With BEEF-vdW, we obtain for a neutral indium vacancy (next to 12 Cu and 4 In) in AgCu<sub>8</sub>In<sub>3</sub> (P3m1, trigonal) (supercell size: 36 atoms) a density of states within about 0.4 eV of the Fermi energy of 0.343 states/eV per atom.